DFT results

Q: What does DFT-r2SCAN give for a largely disordered CuZr/amorphous HfO2 gate stack, interfacial oxygen 7 nm⁻² (remark: a learned potential made the glass)?
A: The electrode work function (WF) after interface cleavage is 4.030 eV.

Q: What does DFT-r2SCAN give for a crystalline Ta3WN4/amorphous ZrO2 gate stack, interfacial oxygen 2 nm⁻² (remark: a learned potential made the glass)?
A: The electrode work function (WF) after interface cleavage is 5.701 eV and the unrelaxed work of adhesion is 2.217 J/m².